First-principles data

1. NiPt$_{2}$PdSi$_{4}$ (Pm, no. 6): r2SCAN unit cell volume 114.1 Å³, number of atoms in the cell 8